Calculated properties

With HSE06 + SOC, we obtain for electrons in Ba3MoO6 [R-3] a highest power factor over relaxation time (300 K) of 11 ×10¹⁰ W/(m K² s), a highest power factor over relaxation time (600 K) of 17 ×10¹⁰ W/(m K² s) and a highest power factor over relaxation time (900 K) of 18 ×10¹⁰ W/(m K² s). With HSE06, we obtain for LiBe2AlTe4 [I-42m, No. 121] a calculated least direct gap of 2.84 eV, a calculated band gap with spin-orbit coupling of 2.51 eV and a calculated least direct gap with spin-orbit coupling of 2.54 eV.